First-principles data

Fe2NiGa inverse Heusler alloy by DFT (r2SCAN) → B_0 178 GPa
Bi2SbGaS6 [R3m], at 3 GPa by HSE06+D3(BJ) → computed bandgap energy 0.54 eV
Ba2Ni3O8 [C2/m] by PET-OMat-S+D3(BJ) (machine-learned potential) → cell volume per atom 13.5 Å^3/atom
MgSeO3 [Pnma], at 300 K by DFT (r2SCAN) → median mean free path of heat-carrying phonons 24 nm, median group velocity of heat-carrying phonons 3.3 km s⁻¹, thermal-conductivity-weighted median phonon lifetime 6.4 ps
Ba3IrPt [R-3m] by r²SCAN+rVV10 → average atomic basin volume of barium from Bader analysis 45.1 Å3, average atomic basin volume of iridium from Bader analysis 27.4 Å3, average atomic basin volume of platinum from Bader analysis 41.4 Å3
ordered Ba0.5Sr0.5La [P4mm] by DFT (r2SCAN) → ε_1 at 633 nm -9.9, ε″(633 nm) 14
monoclinic GaAlO3 [C2/m] by a fit to the RPA's screening (on r²SCAN's bands) → screening parameter μ 1.47 Å⁻¹
Ce2Np2S7 [Imm2] by DFT (r2SCAN) → E_form -2.12 eV/atom
PdPtF5 [C2/c] by DFT (r2SCAN) → computed bandgap energy 0.00 eV
In2Y6Ga3Si [I4mm] by DFT (PBEsol) → minimum optical phonon frequency ω_min at the Γ point (imaginary modes negative) 62.86 cm-1
HfH2S [R3m], at 600 K by DFT (r2SCAN) → κ_L ∥ a (within one 100 nm grain) 8.1 W/(m K), grain-interior phonon thermal conductivity parallel to b at 100 nm grain size 8.1 W/(m K), intragranular κ_lat along the c axis (grain size 100 nm) 6.4 W/(m K)
SrNiH3(1 3 0) slab [Cmcm] by DFT (r2SCAN) → surface energy 0.68 J/m2
PdGeS4 [P2/m] by rVV10 → minimum optical phonon frequency ω_min at the Γ point (imaginary modes negative) 117.4 cm-1
TlBiMn2Cl8 [P-1] by r²SCAN+U+rVV10 → cell volume per atom 27.6 Å^3/atom
r-BN [R3m] by r²SCAN+rVV10 → max. phonon frequency 1622 cm-1, highest LO phonon frequency at Γ 1622 cm-1, first moment of the normalized phonon density of states 841 cm-1, Debye temperature Θ_D based on the mean phonon frequency ⟨ω⟩ 1614 K, largest phonon DOS gap 18 cm-1, zero-point energy 156.4 meV/atom [measured: BN (cubic, zinc blende, F-43m): zone-centre LO phonon 1305 cm⁻¹ (298 K, Raman scattering); BN (zincblende, F-43m): Debye temperature 1700 K]
CdGaPS [R3m], negative charge carriers (e⁻) by r²SCAN + SOC → thermopower at 600 K for a doping level of 1e+18 cm⁻³ -326 μV K⁻¹, thermopower at 600 K for a doping level of 1e+19 cm⁻³ -149 μV K⁻¹, thermopower at 600 K for a doping level of 1e+20 cm⁻³ -66 μV K⁻¹
YPtB4 [I4/mmm] by DFT (r2SCAN) → CIELAB lightness L* 73, a* (CIELAB colour) -1, b* 8, CIELAB chroma C* 8
LiTl2MnCl5 [Cmc21] by r²SCAN+U+rVV10 shifted to the HSE06 gap → static index of refraction (electronic only) 1.95, electronic contribution to the dielectric constant 3.81, index of refraction at 589 nm 2.01, optical anisotropy Δn in the long-wavelength limit 0.033, optical anisotropy Δn (589 nm) 0.041, Abbe value 23
LiCuInAlTeS3 [P1] by DFT (PBEsol) → electron band mass 0.22 m0
Sc3RuAl2 [P4/mmm] by DFT (r2SCAN) → modulus of rigidity 63.2 GPa, Young's modulus (Y) 157 GPa, Poisson's ratio ν 0.24, density ρ 4.39 g/cm3, bulk modulus under hydrostatic loading 100 GPa, universal elastic anisotropy index 0.89
Cr2FeGaN [P4/mmm], +2.4% biaxial strain in the (001) plane, other dimensions held by PBEsol+SOC → density of electronic states g(E) within roughly 0.2 eV on either side of the Fermi level 0.863 states/eV per atom, maximum local spin moment 1.493 μB, maximum absolute m_orb over all atomic sites 0.066 μB
γ-Ba4Ta2O9(0001) slab [P63/m], top layer half a layer of Ba, then 3 O by DFT (r2SCAN) → surface energy 0.66 J/m2
IrNi2ZnB [P4/mmm] by PET-OMat-S (machine-learned potential) → minimum optical phonon frequency ω_min at the Γ point (imaginary modes negative) 84.41 cm-1
Rb2LiInF6 [Fm-3m] by DFT (r2SCAN) → V_zz at the Rb nucleus 0.00 ×10²¹ V/m², V_zz at the Li nucleus 0.00 ×10²¹ V/m², V_zz at the In nucleus 0.00 ×10²¹ V/m², V_zz at the F nucleus 8.12 ×10²¹ V/m², η of the EFG at F 0.00